| crystal | symmetry | case | functional | result |
|---|---|---|---|---|
| Hg2Sn2AsSb3 | P1 | - | DFT-r2SCAN | density of states within about 0.4 eV of the Fermi level 0.092 states/eV per atom |
| YOBr | No. 129 | - | DFT-HSE06 | theoretical band gap 5.64 eV |
| RbTlAu2I4 | No. 23 | - | r2SCAN+rVV10 | nearest neighbours (Au–I) 2.59 Å; nearest neighbours (Tl–I) 3.49 Å; nearest neighbours (Rb–I) 3.62 Å |
| cubic GaN(110) covered by fcc Pt(110) | - | - | r2SCAN+rVV10 | shortest distance across 2.10 Å; interface dipole 0.57 eV |
| monoclinic TaAs2(100) covered by marcasite-type CuSe2(010) | - | - | r2SCAN+rVV10 | work of separation 1.62 J/m²; shortest distance across 2.49 Å; contact potential 0.31 eV |
| CaYZn2 | No. 225 | - | DFT-r2SCAN | bulk modulus 52 GPa |
| AuSn2Sb | R-3m | - | LAK | density of states within about 0.2 eV of the Fermi level 0.395 states/eV per atom; mean Fermi velocity 10.09 10⁵ m/s |
| epsilon-TiO | - | - | r2SCAN+U | resistivity times mean free path along worst axis 79.5 ×10⁻¹⁶ Ω m² |
| YGaAl | No. 62 | - | DFT-r2SCAN | field gradient Vzz (Al) 1.45 ×10²¹ V/m²; field gradient's asymmetry (Al) 0.28; quadrupole coupling size (Al) 5.13 MHz; highest NQR line (Al) 1.52 MHz |
| C30H36Cl4Mn2N6 | No. 2 | - | r2SCAN+rVV10 | energy above hull 160 meV/atom; cohesive energy 4.75 eV/atom; density 1.55 g/cm³ |
| LaMg3As3 | No. 194 | - | DFT-HSE06 | theoretical least direct gap 1.85 eV; theoretical band gap with spin-orbit coupling 1.21 eV |
| Pd6SnBi | No. 123 | - | DFT-r2SCAN | colour CIELAB (L*) 85; colour CIELAB (a*) 1; colour CIELAB (b*) 1; colour CIELAB (C*) 2 |
| CaFeP2O7 | No. 2 | - | r2SCAN+U | Neel temperature 7.3 K; mean field temperature 12 K; Curie Weiss temperature -3.6 K; magnon bandwidth 2.0 meV; fastest magnon speed 0.72 km/s; slowest magnon speed 0.32 km/s |
| BaCa2Rh | No. 63 | - | DFT-r2SCAN | interband ε2 (0.5 eV) 25; interband ε2 (0.75 eV) 32; interband ε2 (1 eV) 25; interband ε2 (1.25 eV) 21; interband ε2 (1.5 eV) 17; interband ε2 (2 eV) 14 |
| Sc2MnSi3 | No. 194 | - | DFT-r2SCAN | interband ε2 (3 eV) 17; interband ε2 (5 eV) 13 |
| C16H26NiO2S4 | No. 2 | - | r2SCAN+rVV10 | energy above hull 108 meV/atom; cohesive energy 4.42 eV/atom; density 1.56 g/cm³ |
| Ta2WAl(110) | No. 123 | thickness t = 9.4 Å | DFT-HSE06 | work function 5.04 eV |
| Co2Mn3O8 | Pmn21 | (110) surface, ending in O over Mn (out of MnO), O (out of MnO2), MnO (out of MnO2), O (out of MnO), O and MnO | r2SCAN+U | outer atoms move out from slab middle (O) 0.06 Å |
| La2NiZn3 | No. 25 | - | DFT-r2SCAN | volume 21.9 Å³ per atom |
| tetragonal YSi2(001) covered by hexagonal MoN(10-10) | - | - | r2SCAN+rVV10 | shortest distance across 1.74 Å |
| In3GaO6 | No. 206 | - | DFT-HSE06 | theoretical least direct gap 2.83 eV; theoretical band gap with spin-orbit coupling 2.75 eV |
| Cs2Pa3UO12 | No. 166 | - | DFT-r2SCAN | plasma frequency 0.61 eV; rms Fermi velocity 0.77 ×10⁵ m/s; resistivity times mean free path 108 ×10⁻¹⁶ Ω m²; lowest plasma frequency 0.57 eV; highest plasma frequency 0.63 eV; resistivity times mean free path along best axis 101 ×10⁻¹⁶ Ω m² |
| Ba2N2Te | C2/c | - | DFT-HSE06 | theoretical band gap 1.33 eV |
| SrTa3Se6 | No. 193 | - | r2SCAN+rVV10 | field gradient Vzz (Sr) -6.32 ×10²¹ V/m²; field gradient's asymmetry (Sr) 0.00; quadrupole coupling size (Sr) 46.6 MHz; highest NQR line (Sr) 7.77 MHz; field gradient Vzz (Se) -3.36 ×10²¹ V/m²; field gradient's asymmetry (Se) 0.48 |